Compound  Symmetry  Functional  Birefringence magnitude  Index of refraction
ScTaS4  P2, monoclinic  r2SCAN, of the electrons alone, at long wavelengths  0.770  2.970
NaAuO2  C2/m, monoclinic  HSE06, of the electrons alone, at long wavelengths  0.787  2.011
LaTeCl  P4/nmm, tetragonal  r2SCAN, of the electrons alone, at long wavelengths  0.236  2.738
PO2  Pnma, orthorhombic  HSE06, of the electrons alone, at long wavelengths  0.092  1.661
beta-TeI  -  r2SCAN, of the electrons alone  0.932  3.278
Rb2Te3  Pnma, orthorhombic  r2SCAN, of the electrons alone, at long wavelengths  1.385  2.764